MnAu2Cl8 (C2/c, no. 15) by r²SCAN+U+rVV10 => calculated Eg (direct) 1.38 eV, calculated fundamental gap including spin–orbit effects 1.39 eV
Sr3Ga11 (Immm, no. 71) by r2SCAN => imaginary part of the interband dielectric function at 0.5 eV 103, imaginary part of the interband dielectric function at 0.75 eV 56, imaginary part of the interband dielectric function at 1 eV 40, imaginary part of the interband dielectric function at 1.25 eV 29, imaginary part of the interband dielectric function at 1.5 eV 26, imaginary part of the interband dielectric function at 2 eV 25
Cu3(P2O7)2 (P-1, no. 2) by r2SCAN => net spin moment 0.05 μ_B/atom
InAl2NAs2 (I-4m2, no. 119), (001) plane strained biaxially by +3% by SevenNet-0 (machine-learned potential) => cell volume per atom 19.6 Å^3/atom
Ca2Rh4InSb3 (P-4m2, no. 115) by r2SCAN => width of the energy range where the principal components of Re ε differ in sign 0.00 eV, avg. Im ε_inter for λ from 800 to 2500 nm 37
Rb2PtCl6 (Fm-3m, no. 225), Rb_i, in the growth environment that most promotes this defect by r²SCAN+rVV10 with HSE06 band edges (remark: further charges may be stable) => formation energy (EF = Eg/2) 1.85 eV
PuCoAl (Amm2, no. 38) by r2SCAN => crystal density 10.5 g cm⁻³
MgIn2Te4 (I-4, no. 82), hole carriers by HSE06+SOC => thermopower at 900 K for a doping level of 1e+18 cm⁻³ 650 μV/K, thermopower at 900 K for a doping level of 1e+19 cm⁻³ 452 μV/K, thermopower at 900 K for a doping level of 1e+20 cm⁻³ 260 μV/K, thermopower at 900 K for a doping level of 1e+21 cm⁻³ 102 μV/K
LiNpSb2O8 (Cmmm, no. 65) by r²SCAN shifted to the HSE06 gap => long-wavelength refractive index 1.95, ion-clamped dielectric constant 3.81, refractive index at 589 nm 1.99, long-wavelength birefringence 0.190, Δn(589 nm) 0.199, νd 33
HgRh2NiC (P4/mmm, no. 123) by MS1 => enthalpy of formation 0.17 eV atom⁻¹
Ag2Zn (P-62m, no. 189) by r2SCAN => plasma frequency ωp 7.40 eV, square root of the mean-square Fermi velocity 11.5 ×10⁵ m/s, ρ·λ 11.0 ×10⁻¹⁶ Ω m², smallest principal plasma frequency 7.17 eV, ħω_p (max) 7.51 eV, ρλ along the most favorable axis 10.9 ×10⁻¹⁶ Ω m²
CoTa2Se5 (Cmcm, no. 63) by r²SCAN+SOC => MAE/V 0.19 MJ/m³, MAE 0.21 meV per magnetic atom, spin magnetisation 0.06 T